DFT results

PBE+U gives zircon VErO4 a cell volume (24 atoms) of 319.7 Å³ and a volume per atom of 13.32 Å³.

GGA-PBEsol gives β-Ge3N4 (P6_3/m) a unit-cell volume (Z = 2) of 175.8 Å³ and a volume per atom of 12.55 Å³.